DFT results

At the r²SCAN level, Sc2TiAlN [P4/mmm] shows a lightness (L*) of 77, a CIELAB a* of 0.00, a b* of -4 and a C*_ab of 4.
According to r2SCAN+rVV10, Bi5Pd2Sr4 [P2/m, #10] has a lightness (L*) of 74, a CIELAB a* of 0.00, a b* of -3 and a C*_ab of 3.
At the r²SCAN level, Ti2TaCu [P4/mmm] shows a lightness (L*) of 79, a CIELAB a* of 6, a b* of 4 and a C*_ab of 8.
At the r²SCAN level, SnZrCuS4 [Imma, #74] shows a lightness (L*) of 62, a CIELAB a* of 1, a b* of 0.00 and a C*_ab of 1.
At the r2SCAN+rVV10 level, ZrAt2Cl [Cmcm] shows a lightness (L*) of 50, a CIELAB a* of 1, a b* of -15 and a C*_ab of 15.
According to r²SCAN, AuCa [Pnma, #62] has a lightness (L*) of 77, a CIELAB a* of 7, a b* of 15 and a C*_ab of 17.
At the r²SCAN level, PdSc2 [Pnma, #62] shows a lightness (L*) of 74, a CIELAB a* of 4, a b* of 8 and a C*_ab of 9.
At the r²SCAN level, YB2C [P42/mbc, #135] shows a lightness (L*) of 64, a CIELAB a* of 2, a b* of 7 and a C*_ab of 7.
At the r²SCAN level, Mo2WTa [Immm, #71] shows a lightness (L*) of 80, a CIELAB a* of 2, a b* of -1 and a C*_ab of 2.
At the r²SCAN level, LaMg2Zn [F-43m] shows a lightness (L*) of 83, a CIELAB a* of -1, a b* of -5 and a C*_ab of 5.
According to r²SCAN, Ag4NiLa5 [P4/mmm, #123] has a lightness (L*) of 77, a CIELAB a* of -5, a b* of 8 and a C*_ab of 9.
At the r²SCAN level, CaMg2Ag2Sn2 [R-3m] shows a lightness (L*) of 75, a CIELAB a* of 4, a b* of -4 and a C*_ab of 6.
According to r²SCAN, ScZr4N [C2/c] has a lightness (L*) of 79, a CIELAB a* of -1, a b* of 3 and a C*_ab of 3.
According to r²SCAN, W5Rh6Pt [Immm] has a lightness (L*) of 84, a CIELAB a* of -1, a b* of 3 and a C*_ab of 3.